First-principles data

Task: estimate the r2SCAN+U result for LuMnO3 (Pnma).
Answer: magnitude of the Mn quadrupole coupling constant 9.14 MHz and highest Mn NQR frequency 2.66 MHz